DFT results

| compound | space group | theory | result |
|---|---|---|---|
| Y4As2Se3 | C2/m | r²SCAN+rVV10 | unit-cell volume (Z = 12) 2883 Å³; volume per atom 26.69 Å³ |
| tetragonal ScAlCTe | P41, #76 | r2SCAN | unit-cell volume 337.1 Å³; number of atoms in the cell 16 |
| tetragonal BaCuTe2 | P4/nmm, #129 | r2SCAN | unit-cell volume 248.6 Å³; number of formula units Z 2; volume per atom 31.08 Å³ |
| orthorhombic Ga3AsP2 | Cmc21, #36 | MACE-MPA-0+D3(BJ) (machine-learned potential) | unit-cell volume (Z = 4) 508.4 Å³; volume per atom 21.18 Å³ |
| hexagonal YCo2In | P63/mmc, #194 | r2SCAN | unit-cell volume 143.9 Å³; number of formula units Z 2; volume per atom 17.99 Å³ |
| HfIr2In | I4/mmm | OFR2 | unit-cell volume (8 atoms) 132.9 Å³ |
| tetragonal CaMgIn2Al | I-4m2, #119 | optB88-vdW | unit-cell volume 255.4 Å³; number of atoms in the cell 10 |
| orthorhombic HgZn2SeTe2 | Imm2, #44 | PET-MAD-S 1.6+D3(BJ) (machine-learned potential) | unit-cell volume 338.4 Å³; number of atoms in the cell 12 |
| triclinic CoPd2GeSb7 | P1, #1 | r2SCAN | unit-cell volume 251.7 Å³; number of atoms in the cell 11 |
| hexagonal Cu6In2SnSb | P-6m2, #187 | r2SCAN | unit-cell volume 171.3 Å³; number of formula units Z 1 |
| β-CuI | P-3m1, #164 | r²SCAN+D3(BJ) | unit-cell volume (Z = 2) 104.6 Å³ |
| tetragonal BaRu2GeP | I4mm, #107 | PBEsol | unit-cell volume 196.4 Å³; number of atoms in the cell 10 |
| hexagonal Sr2NiZn2As3 | P63/mmc, #194 | r2SCAN | unit-cell volume 351.7 Å³; number of atoms in the cell 16 |
| MgHg2ZnTe4 | R3m | PBEsol | unit-cell volume (hexagonal axes) 780.3 Å³; number of formula units Z 3; volume per atom 32.51 Å³ |
| trigonal Cs2LiInCl6 | P-3m1, #164 | TM | unit-cell volume 274.7 Å³; number of formula units Z 1; volume per atom 27.47 Å³ |
| rhombohedral In3Ga2Al2P7 | R3m, #160 | GFN1-xTB (tight binding) | unit-cell volume (hexagonal axes) 992.9 Å³; number of atoms in the cell 42 |